Computed values

* CsCl-type GdAl (Pm-3m): r2SCAN absorption of a small sphere in water (400 to 700 nm) 12 μm²/μm³, absorption of a small sphere in water (700 to 1350 nm) 3.4 μm²/μm³
* NbNi5Ga4 (P4/mmm): r2SCAN absorption of a small sphere in water (400 to 700 nm) 19 μm²/μm³, absorption of a small sphere in water (700 to 1350 nm) 7.7 μm²/μm³